Computed values

Within r2SCAN meta-GGA, AlGaAu₃ in Pmmn is found to have an energy above the hull (EAH) of 56 meV/atom, a cohesive energy of the solid of 3.57 eV per atom, an electronic DOS g(EF) of 0.24 per eV per atom, a band value of the electronic specific heat coefficient of 2.80 mJ/(mol K²), a calculated density of 12.79 g/cm3 and a formation enthalpy with spin-orbit coupling of -0.241 eV per atom.